Calculated properties

| Compound | Space group | System | Functional | Remark | Result |
|---|---|---|---|---|---|
| bixbyite yttria | - | substitutional Ge on the Y site (Ge_Y) | DFT (r2SCAN) | - | transition level above valence band (+1/-1) 2.92 eV |
| Ag4Ge2HgS7 | Cc, No. 9 | substitutional Tb on the Hg site (Tb_Hg) | r2SCAN with HSE06 band edges | 4f levels left out | transition level above valence band (+1/0) 1.61 eV; transition level below conduction band (+1/0) 0.01 eV |
| Ca2MgO3 | P-3m1, No. 164 | substitutional N on the O site (N_O), Wyckoff 2d, x = 1/3, y = 2/3, z = 0.85 | r2SCAN with HSE06 band edges | - | transition level above valence band (+2/+1) 0.88 eV; transition level below conduction band (+2/+1) 4.85 eV; transition level above valence band (+1/0) 1.22 eV; transition level below conduction band (+1/0) 4.51 eV |
| Sr2CuO2Br | R-3m | Ce on Sr's site | r2SCAN with HSE06 band edges | - | transition level above valence band (+2/+1) 1.06 eV; transition level below conduction band (+2/+1) 3.12 eV; transition level above valence band (+1/0) 3.38 eV; transition level below conduction band (+1/0) 0.80 eV |
| Co3O6Y | C2/m, No. 12 | substitutional vanadium on the Co site, 4h site at (0, 0.17, 0.5) | r2SCAN with HSE06 band edges | - | transition level above valence band (-1/-3) 3.99 eV; transition level below conduction band (-1/-3) 0.18 eV |
| K2O12P4Sr | I-4, No. 82 | vacancy on the O sublattice (V_O), at (x, y, z) = (0.19, 0.75, 0.34), Wyckoff 8g | DD-RSH-CAM | further charges may be stable | transition level above valence band (+2/0) 4.76 eV; transition level below conduction band (+2/0) 5.95 eV |
| AuInS | P21/c, No. 14 | substitutional Cr on the In site (Cr_In) | r2SCAN with HSE06 band edges | further charges may be stable | transition level above valence band (+1/0) 0.25 eV; transition level below conduction band (+1/0) 1.13 eV; transition level above valence band (0/-1) 0.95 eV; transition level below conduction band (0/-1) 0.44 eV |
| ordered inverse spinel zinc orthotitanate | - | vacancy on the Zn sublattice (V_Zn), 4a position with (x, y, z) = (0, 0.24, 0) | hybrid DFT (HSE06) | - | transition level above valence band (+3/+2) 0.41 eV; transition level below conduction band (+3/+2) 3.75 eV; transition level above valence band (+2/+1) 0.81 eV; transition level below conduction band (+2/+1) 3.35 eV |
| amorphous Sc40O60 (at.%) | - | substitutional Sn on the Sc site (Sn_Sc), site-to-site average | hybrid DFT (HSE06) | this method failed its lab check; a learned potential made the glass | transition level above valence band (+1/0) 4.26 eV; transition level below conduction band (+1/0) 1.23 eV; transition level above valence band (0/-1) 3.14 eV; transition level below conduction band (0/-1) 2.34 eV; transition level above valence band (+1/-1) 3.70 eV; transition level below conduction band (+1/-1) 1.79 eV |
| β-HgS | F-43m | La on Hg's site | hybrid DFT (HSE06) | - | transition level above valence band (+1/0) 0.39 eV; transition level below conduction band (+1/0) 0.00 eV |
| monoclinic hafnia | - | F-N pair (F_O–N_O) | PBE0 | - | transition level above valence band (+5/+3) 1.43 eV; transition level above valence band (+3/0) 1.87 eV; transition level above valence band (0/-1) 6.07 eV |
| N8O6P6Sr3 | P-3, No. 147 | interstitial H atom (H_i) | DD-RSH-CAM | - | transition level above valence band (+1/-1) 3.83 eV; transition level below conduction band (+1/-1) 3.54 eV |
| Cu(C4H4N2)(SCN) | P21 | Si on N's site, site 2a at 0.23 0.88 0.29 | hybrid DFT (HSE06) | - | transition level above valence band (+1/0) 0.24 eV; transition level below conduction band (+1/0) 2.27 eV; transition level above valence band (0/-1) 0.78 eV; transition level below conduction band (0/-1) 1.72 eV |
| GeAt4O12 | P-1 | W on At's site, site 2i at 0.49 0.78 0.73 | hybrid DFT (HSE06) | - | transition level above valence band (+1/-1) 2.10 eV; transition level below conduction band (+1/-1) 1.21 eV |
| O9V2Zn4 | P21, No. 4 | substitutional F on the O site (F_O), 2a position with (x, y, z) = (0.01, 0.18, 0.08) | r2SCAN with HSE06 band edges | - | transition level above valence band (+1/0) 2.92 eV; transition level below conduction band (+1/0) 1.07 eV |
| amorphous Hf16.67Si16.67O66.67 (at.%) | - | substitutional Sb on the Hf site (Sb_Hf), site-to-site average | hybrid DFT (HSE06) | this method failed its lab check; a learned potential made the glass | transition level above valence band (+1/0) 2.85 eV; transition level below conduction band (+1/0) 3.09 eV; transition level above valence band (0/-1) 2.13 eV; transition level below conduction band (0/-1) 3.81 eV; transition level above valence band (+1/-1) 2.49 eV; transition level below conduction band (+1/-1) 3.45 eV |
| rhombohedral yttrium oxyfluoride | R-3m, No. 166 | interstitial Ru atom (Ru_i) | DD-RSH-CAM | further charges may be stable | transition level above valence band (+3/+2) 3.08 eV; transition level below conduction band (+3/+2) 5.46 eV; transition level above valence band (+2/+1) 5.14 eV; transition level below conduction band (+2/+1) 3.39 eV |
| BaCF2O3Zn | P63/m, No. 176 | vacancy on the O sublattice (V_O) | DD-RSH-CAM | further charges may be stable | transition level above valence band (+2/0) 4.82 eV; transition level below conduction band (+2/0) 5.06 eV; transition level above valence band (0/-1) 8.27 eV; transition level below conduction band (0/-1) 1.61 eV; transition level above valence band (-1/-2) 8.99 eV; transition level below conduction band (-1/-2) 0.89 eV |
| CdGaPS | R3m, No. 160 | substitutional F on the S site (F_S) | r2SCAN with HSE06 band edges | further charges may be stable | transition level above valence band (+1/-1) 1.51 eV; transition level below conduction band (+1/-1) 0.62 eV |
| strontium thiocyanate | C2/c, No. 15 | N interstitial (N_i) | r2SCAN with HSE06 band edges | - | transition level above valence band (+1/0) 1.17 eV; transition level below conduction band (+1/0) 3.84 eV |
| indium gallium zinc oxide | R3m, No. 160 | interstitial Na atom (Na_i) | hybrid DFT (HSE06) | - | transition level above valence band (+1/0) 3.01 eV; transition level below conduction band (+1/0) 0.03 eV |
| BaF8Sr3 | Pm-3m, No. 221 | vacancy on the F sublattice (V_F) | DD-RSH-CAM | - | transition level above valence band (+1/0) 9.82 eV; transition level below conduction band (+1/0) 2.66 eV; transition level above valence band (0/-1) 11.22 eV; transition level below conduction band (0/-1) 1.26 eV |
| HgMgP4Si2 | I-4, No. 82 | vacancy on the Mg sublattice (V_Mg) | r2SCAN with HSE06 band edges | further charges may be stable | transition level above valence band (+4/+3) 0.27 eV; transition level below conduction band (+4/+3) 1.93 eV; transition level above valence band (+3/-1) 0.45 eV; transition level below conduction band (+3/-1) 1.75 eV; transition level above valence band (-1/-2) 0.80 eV; transition level below conduction band (-1/-2) 1.40 eV |
| C28H20Br2HgN8O2 | P-1, No. 2 | substitutional Cl on the O site (Cl_O) | r2SCAN+rVV10 with HSE06 band edges | further charges may be stable | transition level above valence band (+1/0) 0.82 eV; transition level below conduction band (+1/0) 1.68 eV |
| stannite Ag2CdGeSe4 | I-42m, No. 121 | Ge on the Cd site (Ge_Cd) | r2SCAN+rVV10 with HSE06 band edges | - | transition level above valence band (+2/+1) 0.18 eV; transition level below conduction band (+2/+1) 0.69 eV; transition level above valence band (+1/0) 0.26 eV; transition level below conduction band (+1/0) 0.62 eV |
| Ruddlesden-Popper barium orthostannate | - | Sn interstitial (Sn_i) | hybrid DFT (HSE06) | - | transition level above valence band (+4/+2) 1.85 eV; transition level below conduction band (+4/+2) 2.52 eV; transition level above valence band (-1/-2) 3.93 eV; transition level below conduction band (-1/-2) 0.44 eV |
| α-aluminum oxide | R-3c, No. 167 | F-Zr pair (F_O–Zr_Al) | PBE0 | some electrons of F_O–Zr_Al(-3) may be the host's own | transition level above valence band (-2/-3) 8.10 eV |
| half-Heusler GePtTi | - | substitutional In on the Ge site (In_Ge) | r2SCAN with HSE06 band edges | - | transition level above valence band (0/-1) 0.04 eV; transition level below conduction band (0/-1) 1.58 eV |
| CuInSe3Zr | Cmcm, No. 63 | vacancy on the Zr sublattice (V_Zr) | r2SCAN with HSE06 band edges | - | transition level above valence band (-3/-4) 0.02 eV; transition level below conduction band (-3/-4) 0.77 eV |
| BiGaIn2S6 | P21/m, No. 11 | substitutional Sn on the In site (Sn_In), 2e (0.45, 0.25, 0.36) | hybrid DFT (HSE06) | further charges may be stable | transition level above valence band (+1/-1) 2.07 eV; transition level below conduction band (+1/-1) 0.65 eV |
| kesterite AgCuSe4SnZn | - | substitutional Sr on the Ag site (Sr_Ag) | DD-RSH-CAM | - | transition level above valence band (+1/0) 1.06 eV; transition level below conduction band (+1/0) 0.00 eV |
| SbScTe3 | Pnma, No. 62 | substitutional Mg on the Sc site (Mg_Sc) | r2SCAN+rVV10 with HSE06 band edges | - | transition level above valence band (0/-1) 0.01 eV; transition level below conduction band (0/-1) 1.14 eV |